| compound | symmetry | functional | remark | result |
|---|---|---|---|---|
| Ti3Co2NiSi3 | Amm2 | DFT-PBEsol | - | cell volume 227.2 Å³; number of atoms in the cell 18 |
| SnGeSi | C2/m | DFT-PBEsol | - | cell volume (12 atoms) 304.0 Å³ |
| SrPdNiGa5 | Imm2 | DFT-r2SCAN | - | cell volume 287.9 Å³; number of atoms in the cell 16 |
| PSe2 | C2 | rVV10 | - | cell volume 638.5 Å³; number of formula units Z 8; volume per atom 26.60 Å³ |
| V12Mo3C14 | P63/mcm | DFT-r2SCAN | - | cell volume 555.6 Å³; number of atoms in the cell 58 |
| As3Se2 | C2/m | rev-vdW-DF2 | - | cell volume 222.3 Å³; number of formula units Z 2; volume per atom 22.23 Å³ |
| ZrSSe | I212121 | DFT (LDA) | doubtful: it relaxed to a cell whose proportions differ from the given one's by over 8% | cell volume (Z = 4) 335.9 Å³ |
| Tl4Au5Te4 | P-1 | DFT-PBEsol | - | cell volume 361.5 Å³; number of formula units Z 1 |
| MoNi6Al | P4/mmm | DFT-r2SCAN | - | cell volume 90.16 Å³; number of atoms in the cell 8; volume per atom 11.27 Å³ |
| Rh3CuAl2 | P3m1 | DFT-HSE06 | - | cell volume (6 atoms) 81.23 Å³; volume per atom 13.54 Å³ |
| LaHgGa | P63/mmc | DFT-r2SCAN | - | cell volume 153.2 Å³; number of formula units Z 2 |
| Fe2SiO5 | I41/amd | r2SCAN+U | - | cell volume (32 atoms) 361.3 Å³ |
| NaCa2MoF8 | Cmmm | r2SCAN+U | - | cell volume (Z = 2) 360.7 Å³ |
| potassium tetrafluoromanganate(II) (K2MnF4) | I4/mmm | r2SCAN+U | - | cell volume 230.3 Å³; number of atoms in the cell 14 |
| CaCdO2 | P4/mmm | DFT-r2SCAN | - | cell volume (Z = 1) 53.40 Å³ |
| TiNiCo4 | F-43m | DFT-PBEsol | - | cell volume 273.5 Å³; number of atoms in the cell 24; volume per atom 11.39 Å³ |